First-principles data

| formula | space group | system | functional | remark | static relative permittivity |
|---|---|---|---|---|---|
| Rb₂KTcO₄ (rubidium potassium technetium oxide) | I4̄, tetragonal | under an applied pressure of 2.5 GPa | r²SCAN | - | 7.3 |
| Mg₃Hf₂TiIr₃Ga₃ | Imm2, orthorhombic | +1.2% equibiaxial strain in (001) | GGA-PBEsol | doubtful | 36.3 |